{"compound": "NbBS", "space_group": "P-3m1, no. 164", "method": "r2SCAN meta-GGA", "magnetic moment [μB/formula unit]": 0.00}
{"compound": "NbZnB4", "space_group": "Immm, no. 71", "method": "r2SCAN meta-GGA", "magnetic moment [μB/formula unit]": 0.00}
{"compound": "BaZrF6", "space_group": "Cmme, no. 67", "method": "r2SCAN meta-GGA", "magnetic moment [μB/formula unit]": 0.00}
{"compound": "K2NiP", "space_group": "P-6m2, no. 187", "method": "r2SCAN+rVV10", "magnetic moment [μB/formula unit]": 0.00}
{"compound": "Ti2Te3", "space_group": "R-3m, no. 166", "method": "r2SCAN meta-GGA", "remark": "another spin order may be lower", "magnetic moment [μB/formula unit]": 1.99}
{"compound": "NaCa2Rh2H9", "space_group": "P-3m1, no. 164", "method": "DFT (PBEsol)", "magnetic moment [μB/formula unit]": 0.00}
{"compound": "CrRuBr6", "space_group": "C2/m", "method": "HSE06 hybrid DFT", "remark": "another spin order may be lower", "magnetic moment [μB/formula unit]": 5.00}
{"compound": "FeCl2", "space_group": "C2/m, no. 12", "method": "rev-vdW-DF2", "remark": "not the ground state", "magnetic moment [μB/formula unit]": 0.00}
{"compound": "TiNbZn2", "space_group": "P4/mmm, no. 123", "method": "r2SCAN meta-GGA", "magnetic moment [μB/formula unit]": 0.00}
{"compound": "EuPdZnAl2", "space_group": "Fmm2", "method": "DFT (PBEsol)", "remark": "another spin order may be lower", "magnetic moment [μB/formula unit]": 6.84}
{"compound": "MnCu4Al5", "space_group": "P4/mmm", "method": "DFT-LDA", "remark": "another spin order may be lower", "magnetic moment [μB/formula unit]": 0.98}
{"compound": "B3 MgS", "method": "HSEsol", "magnetic moment [μB/formula unit]": 0.00}
{"compound": "Zr4CSb2", "space_group": "I4/mmm, no. 139", "method": "r2SCAN meta-GGA", "magnetic moment [μB/formula unit]": 0.00}
{"compound": "PrLiIn5", "space_group": "P4/mmm", "method": "PBEsol+U", "remark": "doubtful: the run may have ended in a false, metastable or unconverged electronic or spin state; another spin order may be lower", "magnetic moment [μB/formula unit]": 2.89}
{"compound": "Na4Ni5O10", "space_group": "P-1", "method": "r2SCAN+U", "remark": "the magnetic order is undecided", "magnetic moment [μB/formula unit]": 0.00}
{"compound": "Sc3O5", "space_group": "P-1", "method": "r2SCAN meta-GGA", "magnetic moment [μB/formula unit]": 0.00}